{"compound": "NiAs-type barium oxide", "space_group": "#194", "observed": "BaO (NaCl type, Fm-3m): smallest direct gap 3.98 eV (single crystal, 2 K, direct gap at X point)", "method": "r2SCAN meta-GGA", "calculated least direct gap [eV]": 2.93}
{"compound": "spinel cobalt(II,III) oxide", "method": "HSE06 hybrid DFT", "calculated least direct gap [eV]": 3.42}
{"compound": "NaCuMn3Se4", "space_group": "#8", "method": "r2SCAN meta-GGA", "calculated least direct gap [eV]": 1.55}
{"compound": "Rb2KBiF6", "space_group": "C2/m", "method": "HSE06 hybrid DFT", "calculated least direct gap [eV]": 6.36, "density [g/cm³]": 4.15, "energy above competing phases [meV/atom]": 6}
{"compound": "Rb4V2O7", "space_group": "#164", "method": "r2SCAN meta-GGA", "calculated least direct gap [eV]": 3.97}
{"compound": "ZrSn3O8", "space_group": "#3", "method": "r2SCAN meta-GGA", "calculated least direct gap [eV]": 3.19}
{"compound": "cubic PbTiO3", "space_group": "Pm-3m", "method": "HSE06 hybrid DFT", "calculated least direct gap [eV]": 2.73}
{"compound": "BaAg2O4", "space_group": "#88", "method": "HSE06 hybrid DFT", "calculated least direct gap [eV]": 2.51}